DFT results

Compound & Space group & System & Method & Remark & Result \\
\hline
cubic indium gallium arsenide InGa$_7$As$_8$ & F$\bar{4}$3m & substitutional Mg on the In site (Mg$_{In}$), Δμ at the growth limit of lowest defect ΔH$_f$ & r2SCAN with HSE06 band edges & - & formation energy (E$_F$ = E$_g$/2) 0.37 eV \\
crystalline TiC/amorphous HfSiO$_4$ interface, interfacial oxygen 2 nm⁻² & - & - & r2SCAN & a learned potential made the glass & work function of the separated electrode 4.587 eV; unrelaxed work of adhesion 2.584 J/m2 \\